DFT results

spin-polarised G0W0 from r²SCAN (with PBEsol+U's spin-orbit coupling added) predicts that MnVO3 (space group P-1) (start: r²SCAN) has a splitting of the conduction edge between the spins by G0W0 from r2SCAN with spin-orbit coupling of 0.00 eV and a margin from the conduction edge up to the lowest empty d level by G0W0 from r2SCAN with spin-orbit coupling of 0.00 eV.
spin-polarised G0W0 from r²SCAN (with PBE+U's spin-orbit coupling added) predicts that α-Cr2O3 has a splitting of the conduction edge between the spins by G0W0 from r2SCAN with spin-orbit coupling of 0.00 eV, a band gap by G0W0 from r2SCAN with spin-orbit coupling of 3.44 eV and a margin from the conduction edge up to the lowest empty d level by G0W0 from r2SCAN with spin-orbit coupling of 0.00 eV.
spin-polarised G0W0 from r²SCAN (with PBEsol+U's spin-orbit coupling added) gives CrVO3 (space group R32) (start: r²SCAN) a splitting of the conduction edge between the spins by G0W0 from r2SCAN with spin-orbit coupling of 0.00 eV and a margin from the conduction edge up to the lowest empty d level by G0W0 from r2SCAN with spin-orbit coupling of 0.00 eV.